MgAgSb [P-1, #2] was studied in r²SCAN, where its total spin moment equals 0.00 μB per formula unit. K$_{3}$FeTe$_{2}$O$_{9}$ [P-1, #2] was studied in r²SCAN (remark: the magnetic order is undecided), where its total spin moment equals 0.00 μB per formula unit. MnS [P6$_{3}$/mmc, #194] was studied in LDA (remark: not the ground state), where its total spin moment equals 1.86 μB per formula unit. CdAlBiTe [R3m, #160] was studied in r²SCAN, where its total spin moment equals 0.00 μB per formula unit. Ti$_{3}$Ru$_{4}$Sn$_{4}$ [R-3m, #166] was studied in r²SCAN, where its total spin moment equals 0.00 μB per formula unit. Rb$_{2}$AsTe$_{2}$ [C2/m, #12] was studied in r²SCAN, where its total spin moment equals 0.00 μB per formula unit. LiBi3O6 [R3] was studied in r2SCAN+D4, where its total spin moment equals 0.00 μB per formula unit. SrAgAl [Pnma, #62] was studied in r²SCAN, where its total spin moment equals 0.00 μB per formula unit. Sc$_{3}$CrO$_{6}$ [R-3, #148] was studied in HSE06 (remark: the magnetic order is undecided), where its total spin moment equals 0.00 μB per formula unit. Within PBE, La$_{2}$Ni$_{3}$ [P-3m1, #164] is found to have a total spin moment of 0.00 μB per formula unit. Ce2NiBi4 [P-4m2] was studied in r2SCAN+rVV10, where its total spin moment equals 0.00 μB per formula unit. ScCdIn2 [P4/mmm] was studied in r²SCAN, where its total spin moment equals 0.00 μB per formula unit. K2HgAs2 [Pbcn] was studied in r²SCAN, where its total spin moment equals 0.00 μB per formula unit. Tl3US4 [Cmmm, #65] was studied in r2SCAN+rVV10, where its total spin moment equals 0.00 μB per formula unit. Within rev-vdW-DF2, Cu$_{2}$Zn [P-3m1, #164] is found to have a total spin moment of 0.00 μB per formula unit. Sc$_{2}$Ti$_{3}$Ir [R-3m, #166] was studied in SCAN+rVV10 (remark: another spin order may be lower), where its total spin moment equals 3.96 μB per formula unit. kesterite AgCuZnSnSe$_{4}$ was studied in r2SCAN+rVV10, where its total spin moment equals 0.00 μB per formula unit. Within r²SCAN, Hf$_{4}$Rh$_{7}$Si$_{6}$ [Im-3m, #229] is found to have a total spin moment of 0.00 μB per formula unit. Within r2SCAN+rVV10, AgHfF$_{6}$ [C2/m, #12] is found to have a total spin moment of 0.00 μB per formula unit. Within r²SCAN, Mg$_{3}$Ni$_{4}$O$_{8}$ [R-3m, #166] is found to have a total spin moment of 0.00 μB per formula unit. antiperovskite MgCo$_{3}$C [Pm-3m, #221] was studied in r²SCAN, where its total spin moment equals 0.00 μB per formula unit. Within rev-vdW-DF2, 2H-TaS2 [P63/mmc] is found to have a total spin moment of 0.00 μB per formula unit. CrPt$_{3}$Se$_{8}$ [C2/m, #12] was studied in HSE06 (remark: another spin order may be lower), where its total spin moment equals 2.75 μB per formula unit. Within r²SCAN, Bi$_{6}$OsO$_{12}$ [R-3, #148] is found to have a total spin moment of 0.00 μB per formula unit.